Computed values

| Crystal | Space group | Method | Result |
|---|---|---|---|
| WNi5PtCu5 | Cm | PET-MAD-S 1.6 (machine-learned potential) | unit cell volume 281.2 Å³; number of atoms in the cell 24 |
| Sn8CuNi | C222 | DFT-r2SCAN | unit cell volume 467.1 Å³; number of formula units Z 2; volume per atom 23.35 Å³ |
| Ru2CoAl4 | R-3m | MACE-MPA-0 (machine-learned potential) | unit cell volume (hexagonal axes) 302.0 Å³; number of formula units Z 3 |
| InPd2Np2 | P4/mbm | DFT-r2SCAN | unit cell volume 231.0 Å³; number of atoms in the cell 10 |